| formula | symmetry | method | Sommerfeld parameter γ [mJ/(mol K²)] |
|---|---|---|---|
| orthorhombic Al₃Hf₄Ti | Fmmm, #69 | PBEsol+DMFT | 27.552 |